{"compound": "tetragonal Ge2 Ni1 Ru1", "space_group": "P4/mmm", "method": "r²SCAN-L", "cell volume V [Å³]": 53.54, "number of atoms in the cell": 4}
{"compound": "orthorhombic Ge2 Ni1 Pt1", "space_group": "Pmn2_1", "method": "DFT (r2SCAN)", "cell volume V [Å³]": 119.8, "number of atoms in the cell": 8, "volume per atom [Å³]": 14.98}
{"compound": "2H-AgGaO2", "space_group": "P63/mmc", "method": "PET-MAD-S 1.6 (machine-learned potential)", "cell volume V (8 atoms) [Å³]": 95.82, "volume per atom [Å³]": 11.98}
{"compound": "monoclinic Ac1 Ag1 Ra1 S3", "space_group": "C2/m", "method": "r²SCAN+rVV10", "cell volume V (24 atoms) [Å³]": 685.2}
{"compound": "tetragonal As3 Ga4 P1", "space_group": "P-4m2", "method": "DFT (r2SCAN)", "cell volume V (8 atoms) [Å³]": 178.3}
{"compound": "hexagonal Al1 C2 Se1 Ti4", "space_group": "P-6m2", "method": "DFT (r2SCAN)", "cell volume V (8 atoms) [Å³]": 109.8}
{"compound": "monoclinic C1 Cl1 La1", "space_group": "C2/m", "method": "r²SCAN+rVV10", "cell volume V [Å³]": 276.7, "number of atoms in the cell": 12}
{"compound": "rhombohedral Cr1 F12 K4 Pt1", "space_group": "R-3m", "method": "DFT-PBE", "cell volume V (hexagonal axes, 54 atoms) [Å³]": 902.2}
{"compound": "monoclinic Ga3 Lu1 Nb12 O36", "space_group": "Cm", "method": "r²SCANh", "cell volume V (Z = 2) [Å³]": 1269, "volume per atom [Å³]": 12.20}
{"compound": "trigonal C4 Nb2 Ta1 V1", "space_group": "P3m1", "method": "DFT (r2SCAN)", "cell volume V (8 atoms) [Å³]": 98.53}
{"compound": "Ni2GeSi", "space_group": "P21/m", "method": "DFT-PBE", "cell volume V (8 atoms) [Å³]": 103.8}
{"compound": "cubic Hg1 Y1", "space_group": "Pm-3m", "method": "DFT-PBEsol", "cell volume V (Z = 1) [Å³]": 49.27}
{"compound": "tetragonal Ag2 Be1 Sn1 Te4", "space_group": "I-4", "method": "DFT (r2SCAN)", "cell volume V [Å³]": 485.3, "number of atoms in the cell": 16, "volume per atom [Å³]": 30.33}
{"compound": "D022 TiAl3", "space_group": "I4/mmm", "method": "DFT (r2SCAN)", "cell volume V [Å³]": 125.6, "number of formula units Z": 2, "volume per atom [Å³]": 15.70}
{"compound": "orthorhombic H2 Na4 O1", "space_group": "Pbam", "method": "DFT (r2SCAN)", "cell volume V (Z = 2) [Å³]": 213.5}
{"compound": "orthorhombic Co1 Ge1 Ir1", "space_group": "Pnma", "method": "DFT (r2SCAN)", "cell volume V (Z = 4) [Å³]": 157.7, "volume per atom [Å³]": 13.14}